Simulation summary

SrYCuSe2S (Cmcm, orthorhombic), (130)-oriented surface, Cu termination above SrS, from the bulk band edges by HSE06 => surface ionization energy 4.76 eV
Cu2ZnGeTeS3 (Cm, monoclinic), (20-1)-oriented surface, Cu2TeS termination above Ge, from the bulk band edges by r2SCAN => surface ionization energy 5.35 eV
SrCa2SnTe4 (P2/m), (10-1) surface, ending in CaSnTe2 over SrCaTe2, from the bulk band edges by HSE06 => surface ionization energy 5.23 eV
K2B12F12 (C2/c), (110) surface, ending in 2 F (out of 3 F) over half a plane of K, F (out of 3 F) and 2 B, from the bulk band edges by r2SCAN => surface ionization energy 6.43 eV